K₁₆Cd₈OTe₁₅ (P1̄)
functional: r²SCAN+rVV10
unit-cell volume (Z = 2): 2906 Å³
volume per atom: 36.32 Å³

BaWAs₃ (C2/m)
functional: r2SCAN meta-GGA
unit-cell volume (Z = 4): 580.9 Å³